DFT results

formula; space group; theory; remark; max. long-lived d moment (PM state) [Bohr magnetons]; maximum equal-time d-shell moment [Bohr magnetons]
CrCu2Pd5; I4/mmm, No. 139; PBEsol+DMFT; not the ground state; 4.273; 4.371